First-principles data

Q: What does PET-OMat-S (machine-learned potential) give for LaAu [Pnma]?
A: The cell volume V is 222.8 Å³ and the number of formula units Z is 4.